Calculations on ZnCu2SiSSe3 (Cm) with r2SCAN yield a unit cell volume of 324.1 Å³ and a number of atoms in the cell of 16.
Calculations on Co7Pd2 (P-31m) with EAM (force field) yield a unit cell volume of 109.5 Å³, a number of atoms in the cell of 9 and a volume per atom of 12.16 Å³.